Compound	Symmetry	Theory	Result
Fe$_{3}$F$_{8}$·2H$_{2}$O	P$\bar{1}$, #2	r2SCAN+U	H a-axis RMS displacement at 298 K 0.180 angstrom; H rms displacement from equilibrium along b, ⟨u_b²⟩^(1/2), at 298 K 0.179 angstrom; √⟨u_c²⟩ of H at 298 K 0.188 angstrom; F a-axis RMS displacement at 298 K 0.122 angstrom; F rms displacement from equilibrium along b, ⟨u_b²⟩^(1/2), at 298 K 0.121 angstrom; √⟨u_c²⟩ of F at 298 K 0.129 angstrom
CsAlN$_{4}$H$_{8}$	P4/n, #85	r2SCAN+rVV10	√⟨u_c²⟩ of H at 298 K 0.195 angstrom; root mean square atomic displacement (H, ⊥ c, 298 K) 0.210 angstrom
ScCuOSe	P4/nmm, #129	r2SCAN meta-GGA	√⟨u_c²⟩ of Cu at 298 K 0.137 angstrom; root mean square atomic displacement (Cu, ⊥ c, 298 K) 0.127 angstrom; √⟨u_c²⟩ of Sc at 298 K 0.089 angstrom; root mean square atomic displacement (Sc, ⊥ c, 298 K) 0.079 angstrom; √⟨u_c²⟩ of O at 298 K 0.095 angstrom; root mean square atomic displacement (O, ⊥ c, 298 K) 0.073 angstrom
SnPtY	P$\bar{6}$2m, #189	r2SCAN meta-GGA	√⟨u_c²⟩ of Y at 298 K 0.080 angstrom; root mean square atomic displacement (Y, ⊥ c, 298 K) 0.079 angstrom; √⟨u_c²⟩ of Pt at 298 K 0.087 angstrom; root mean square atomic displacement (Pt, ⊥ c, 298 K) 0.077 angstrom; √⟨u_c²⟩ of Sn at 298 K 0.075 angstrom; root mean square atomic displacement (Sn, ⊥ c, 298 K) 0.073 angstrom
Cr$_{2}$NaK$_{3}$O$_{8}$	C2/c, #15	r2SCAN meta-GGA	Cr a-axis RMS displacement at 298 K 0.105 angstrom; Cr rms displacement from equilibrium along b, ⟨u_b²⟩^(1/2), at 298 K 0.105 angstrom; √⟨u_c²⟩ of Cr at 298 K 0.099 angstrom; O a-axis RMS displacement at 298 K 0.167 angstrom; O rms displacement from equilibrium along b, ⟨u_b²⟩^(1/2), at 298 K 0.153 angstrom; √⟨u_c²⟩ of O at 298 K 0.161 angstrom
RuAlBiO$_{6}$	P4$_{2}$nm, #102	r2SCAN meta-GGA	√⟨u_c²⟩ of O at 298 K 0.064 angstrom; root mean square atomic displacement (O, ⊥ c, 298 K) 0.077 angstrom
EuI$_{2}$	Pbca, #61	r2SCAN+rVV10	Eu a-axis RMS displacement at 298 K 0.140 angstrom; Eu rms displacement from equilibrium along b, ⟨u_b²⟩^(1/2), at 298 K 0.142 angstrom; √⟨u_c²⟩ of Eu at 298 K 0.126 angstrom; I a-axis RMS displacement at 298 K 0.150 angstrom; I rms displacement from equilibrium along b, ⟨u_b²⟩^(1/2), at 298 K 0.150 angstrom; √⟨u_c²⟩ of I at 298 K 0.138 angstrom
VCsS$_{2}$	C2/c, #15	r2SCAN+rVV10	Cs a-axis RMS displacement at 298 K 0.146 angstrom; Cs rms displacement from equilibrium along b, ⟨u_b²⟩^(1/2), at 298 K 0.152 angstrom; √⟨u_c²⟩ of Cs at 298 K 0.150 angstrom; V a-axis RMS displacement at 298 K 0.119 angstrom; V rms displacement from equilibrium along b, ⟨u_b²⟩^(1/2), at 298 K 0.130 angstrom; √⟨u_c²⟩ of V at 298 K 0.088 angstrom
ZnCdSeS	P3m1, #156	r2SCAN meta-GGA	√⟨u_c²⟩ of S at 298 K 0.104 angstrom; root mean square atomic displacement (S, ⊥ c, 298 K) 0.101 angstrom
InSiSe$_{3}$	P$\bar{3}$1m, #162	r2SCAN+rVV10	√⟨u_c²⟩ of In at 298 K 0.153 angstrom; root mean square atomic displacement (In, ⊥ c, 298 K) 0.101 angstrom; √⟨u_c²⟩ of Si at 298 K 0.124 angstrom; root mean square atomic displacement (Si, ⊥ c, 298 K) 0.090 angstrom; √⟨u_c²⟩ of Se at 298 K 0.128 angstrom; root mean square atomic displacement (Se, ⊥ c, 298 K) 0.099 angstrom
TaHfLaO$_{6}$	P$\bar{3}$1c, #163	r2SCAN meta-GGA	√⟨u_c²⟩ of O at 298 K 0.091 angstrom; root mean square atomic displacement (O, ⊥ c, 298 K) 0.087 angstrom
Al$_{4}$MnZnSe$_{8}$	P$\bar{4}$, #81	r2SCAN+rVV10	√⟨u_c²⟩ of Se at 298 K 0.104 angstrom; root mean square atomic displacement (Se, ⊥ c, 298 K) 0.102 angstrom
MgSbF$_{6}$	R$\bar{3}$, #148	r2SCAN meta-GGA	√⟨u_c²⟩ of Mg at 298 K 0.092 angstrom; root mean square atomic displacement (Mg, ⊥ c, 298 K) 0.096 angstrom; √⟨u_c²⟩ of Sb at 298 K 0.084 angstrom; root mean square atomic displacement (Sb, ⊥ c, 298 K) 0.093 angstrom; √⟨u_c²⟩ of F at 298 K 0.141 angstrom; root mean square atomic displacement (F, ⊥ c, 298 K) 0.135 angstrom
SnHgCu$_{2}$Se$_{3}$S	Cm, #8	r2SCAN meta-GGA	Sn a-axis RMS displacement at 298 K 0.111 angstrom; Sn rms displacement from equilibrium along b, ⟨u_b²⟩^(1/2), at 298 K 0.103 angstrom; √⟨u_c²⟩ of Sn at 298 K 0.106 angstrom; Se a-axis RMS displacement at 298 K 0.118 angstrom; Se rms displacement from equilibrium along b, ⟨u_b²⟩^(1/2), at 298 K 0.107 angstrom; √⟨u_c²⟩ of Se at 298 K 0.116 angstrom
Mg$_{5}$BaSb$_{4}$	P$\bar{3}$m1, #164	r2SCAN+rVV10	√⟨u_c²⟩ of Ba at 298 K 0.105 angstrom; root mean square atomic displacement (Ba, ⊥ c, 298 K) 0.107 angstrom; √⟨u_c²⟩ of Mg at 298 K 0.126 angstrom; root mean square atomic displacement (Mg, ⊥ c, 298 K) 0.130 angstrom; √⟨u_c²⟩ of Sb at 298 K 0.101 angstrom; root mean square atomic displacement (Sb, ⊥ c, 298 K) 0.109 angstrom
MoYN$_{3}$	Ama2, #40	r2SCAN meta-GGA	N a-axis RMS displacement at 298 K 0.074 angstrom; N rms displacement from equilibrium along b, ⟨u_b²⟩^(1/2), at 298 K 0.094 angstrom; √⟨u_c²⟩ of N at 298 K 0.086 angstrom
V$_{3}$GaNiSe$_{8}$	R3m, #160	r2SCAN meta-GGA	√⟨u_c²⟩ of Ni at 298 K 0.100 angstrom; root mean square atomic displacement (Ni, ⊥ c, 298 K) 0.096 angstrom; √⟨u_c²⟩ of Ga at 298 K 0.090 angstrom; root mean square atomic displacement (Ga, ⊥ c, 298 K) 0.085 angstrom; √⟨u_c²⟩ of V at 298 K 0.103 angstrom; root mean square atomic displacement (V, ⊥ c, 298 K) 0.086 angstrom
Ba2Zn2Bi2O	P63/mmc	r2SCAN+rVV10	√⟨u_c²⟩ of Ba at 298 K 0.109 angstrom; root mean square atomic displacement (Ba, ⊥ c, 298 K) 0.105 angstrom; √⟨u_c²⟩ of Zn at 298 K 0.099 angstrom; root mean square atomic displacement (Zn, ⊥ c, 298 K) 0.110 angstrom; √⟨u_c²⟩ of Bi at 298 K 0.102 angstrom; root mean square atomic displacement (Bi, ⊥ c, 298 K) 0.096 angstrom
FeNiZnF$_{6}$	P4$_{2}$nm, #102	r2SCAN+U	√⟨u_c²⟩ of F at 298 K 0.091 angstrom; root mean square atomic displacement (F, ⊥ c, 298 K) 0.111 angstrom
Cs$_{2}$PO$_{3}$F	Pnma, #62	r2SCAN meta-GGA	O a-axis RMS displacement at 298 K 0.205 angstrom; O rms displacement from equilibrium along b, ⟨u_b²⟩^(1/2), at 298 K 0.158 angstrom; √⟨u_c²⟩ of O at 298 K 0.158 angstrom; F a-axis RMS displacement at 298 K 0.125 angstrom; F rms displacement from equilibrium along b, ⟨u_b²⟩^(1/2), at 298 K 0.267 angstrom; √⟨u_c²⟩ of F at 298 K 0.204 angstrom
NbMnBa$_{2}$O$_{6}$	I4/mmm, #139	r2SCAN+U	√⟨u_c²⟩ of O at 298 K 0.087 angstrom; root mean square atomic displacement (O, ⊥ c, 298 K) 0.079 angstrom
TcFr$_{2}$F$_{6}$	P$\bar{3}$m1, #164	r2SCAN meta-GGA	√⟨u_c²⟩ of Fr at 298 K 0.155 angstrom; root mean square atomic displacement (Fr, ⊥ c, 298 K) 0.138 angstrom; √⟨u_c²⟩ of Tc at 298 K 0.132 angstrom; root mean square atomic displacement (Tc, ⊥ c, 298 K) 0.116 angstrom; √⟨u_c²⟩ of F at 298 K 0.172 angstrom; root mean square atomic displacement (F, ⊥ c, 298 K) 0.157 angstrom
lizardite-2H1 (Mg$_{3}$Si$_{2}$O$_{9}$H$_{4}$)	-	r2SCAN+rVV10	√⟨u_c²⟩ of Mg at 298 K 0.094 angstrom; root mean square atomic displacement (Mg, ⊥ c, 298 K) 0.074 angstrom; √⟨u_c²⟩ of H at 298 K 0.109 angstrom; root mean square atomic displacement (H, ⊥ c, 298 K) 0.186 angstrom; √⟨u_c²⟩ of Si at 298 K 0.072 angstrom; root mean square atomic displacement (Si, ⊥ c, 298 K) 0.065 angstrom
VMnF$_{4}$	P2$_{1}$/c, #14	r2SCAN+U	F a-axis RMS displacement at 298 K 0.115 angstrom; F rms displacement from equilibrium along b, ⟨u_b²⟩^(1/2), at 298 K 0.123 angstrom; √⟨u_c²⟩ of F at 298 K 0.115 angstrom